Computed values

Calculations on Ru2MnSi (P4/mmm, No. 123) with r²SCAN + spin-orbit coupling yield an orbital moment per Ru atom (M ∥ c) of 0.021 μ_B and an orbital moment per Mn atom (M ∥ c) of 0.027 μ_B. Calculations on C5H9BCl3CuNO3 (Cc, No. 9) with r²SCAN+rVV10 yield an absolute value of eQV_zz/h at the copper nucleus of 71.0 MHz, a frequency of the uppermost Cu NQR line of 35.5 MHz, an electric field gradient V_zz at B of 2.96 ×10²¹ V/m², a B quadrupolar asymmetry parameter η_Q of 0.30, an absolute value of eQV_zz/h at the boron nucleus of 2.90 MHz and a frequency of the uppermost B NQR line of 1.47 MHz. Calculations on TiMn2O6 (P-31m, No. 162) with DFT-PBEsol (remark: not the ground state) yield a lowest zone-centre optic mode frequency (negative when imaginary) of 221.4 cm-1. With HSE06+BSE, we obtain for SnSiO4 (P312) (+3% biaxial strain in the (0001) plane) a binding energy E_bind of the lowest momentum-direct exciton of 0.993 eV and a refractive index at λ = 589 nm from the Bethe–Salpeter equation of 1.674. With vdW-DF2, we obtain for Hf2Pt2Co2ZnGa (P-4m2, No. 115) (under an applied pressure of 6 GPa) a magnetic moment per atom of 0.00 μB per atom. With DFT-r2SCAN, we obtain for NiAs-type MgTe (P6_3/mmc, No. 194) an electron effective mass m* of 0.29 m0. With DFT-r2SCAN, we obtain for LiCu2NbS4 (I-4) a magnetic moment per atom of 0.00 μB per atom. Calculations on Mn on Mg's site in MgMoO4·H2O (P-1) (in the growth that favours it most) with r²SCAN with HSE06 band edges yield a defect formation energy at mid-gap of 0.05 eV. Calculations on FrIn(SO4)2 (C2/m) with DFT-r2SCAN yield an electron effective mass along [010] of 0.46 m0, an effective electron mass at 21° to the a direction of 0.77 m0 and an electron effective mass along an axis tilted 19 degrees from [101] of 0.95 m0. Calculations on MnPd8Zn2 (Immm, No. 71) with DFT-r2SCAN yield a net magnetization of 0.34 T and a spin polarization at E_F of -17 %. With DFT-r2SCAN, we obtain for NaSO2 (P2/c) (remark: elastically unstable) a 11 component of the elastic stiffness tensor in Voigt notation of 78.1 GPa, a 12 component of the elastic stiffness tensor in Voigt notation of 14.3 GPa, a 13 component of the elastic stiffness tensor in Voigt notation of 27.5 GPa, a 22 component of the elastic stiffness tensor in Voigt notation of 29.3 GPa, a 23 component of the elastic stiffness tensor in Voigt notation of 12.1 GPa and a 33 component of the elastic stiffness tensor in Voigt notation of 69.6 GPa. With r²SCAN+rVV10 shifted to the HSE06 gap, we obtain for CsNaTcI6 (P312, No. 149) a real part of the refractive index at 589 nm with the electric field perpendicular to c of 2.50 and a refractive index at 589 nm for light polarized along c of 2.33. Calculations on YRh3Zn2 (P6/mmm) with DFT-r2SCAN yield a mean atoms-in-molecules (AIM) charge on Y of 1.84 e, a mean atoms-in-molecules (AIM) charge on Rh of -0.72 e and a mean atoms-in-molecules (AIM) charge on Zn of 0.17 e. With r²SCAN+U+rVV10, we obtain for CaIrO3-type Fe2O3 a largest site-resolved magnetic moment of 3.92 μ_B, a net magnetization of 0.00 T and a magnetic energy difference ΔE = E_other − E_FM (lowest-energy other order) of -178 meV per magnetic atom. Measurements on Fe2O3 (maghemite (gamma)) find a saturation magnetisation of 0.478 T. Measurements on Fe2O3 (α, corundum, R-3c) find an ordered moment of 5 μB (for Fe). Calculations on Ca2EuI6 (C2/m, No. 12) with r²SCAN+rVV10 yield an energy above the convex hull of 7 meV/atom, a cohesive energy (E_coh) of 3.57 eV atom⁻¹, a D_calc of 4.41 g cm⁻³ and a ΔE_f with SOC of -1.824 eV atom⁻¹. Calculations on ScCr2VO6 (R3, No. 146) (for T = 600 K) with r²SCAN+U yield a third-order anharmonic force in classically sampled thermal configurations as a percent of the harmonic force of 20, a % of heat-carrying phonon scattering from 4ph processes of 5 and an off-diagonal contribution to lattice thermal conductivity in percent of 7.